DFT results

Within r2SCAN, Mn3Co3Sb4Te2 in P-3m1, #164 is found to have a compression modulus of 75 GPa.
Within SevenNet-l3i5+D3(BJ) (machine-learned potential), BaCaBiF in P4/nmm is found to have a compression modulus of 29 GPa.